{"compound": "Hf2 K1 O12 P3", "space_group": "R-3c, rhombohedral", "system": "300 K", "method": "r2SCAN", "lattice thermal conductivity at a grain size of 100 nm [W/(m K)]": 1.1, "heat capacity at constant volume (C_v) [MJ/(m³ K)]": 1.91}
{"compound": "copper(II) hydrogen phosphate", "space_group": "R-3, rhombohedral", "system": "300 K", "method": "r2SCAN", "lattice thermal conductivity at a grain size of 100 nm [W/(m K)]": 2.0, "heat capacity at constant volume (C_v) [MJ/(m³ K)]": 2.12}